r2SCAN meta-GGA run on CsRb2Rh in Fm-3m finished: density = 4.51 g/cm^3, energy above the convex hull of competing phases = 623 meV per atom, energy of cohesion = 1.28 eV per atom
r2SCAN+rVV10 run on CsClO4·H2O in P21 finished: density = 3.02 g/cm^3, energy above the convex hull of competing phases = 33 meV per atom, energy of cohesion = 3.21 eV per atom
r2SCAN meta-GGA run on LiLaTiO4 in I-4 finished: density = 4.60 g/cm^3, energy above the convex hull of competing phases = 116 meV per atom, energy of cohesion = 6.30 eV per atom
r2SCAN meta-GGA run on AgSbTeO6 in P312 finished: density = 6.07 g/cm^3, energy above the convex hull of competing phases = -23 meV per atom, energy of cohesion = 3.82 eV per atom
r2SCAN meta-GGA run on PON in P1 finished: density = 2.96 g/cm^3, energy above the convex hull of competing phases = 24 meV per atom, energy of cohesion = 4.93 eV per atom
r2SCAN+rVV10 run on Y(OH)Se in P21/m, no spin finished: density = 4.64 g/cm^3, energy of cohesion = 5.27 eV per atom
r2SCAN meta-GGA run on MnZrN2 in P2/c finished: density = 6.19 g/cm^3, energy above the convex hull of competing phases = 60 meV per atom, energy of cohesion = 5.86 eV per atom
r2SCAN meta-GGA run on CeBeN2 in I-42d finished: density = 6.54 g/cm^3, energy above the convex hull of competing phases = 347 meV per atom, energy of cohesion = 5.42 eV per atom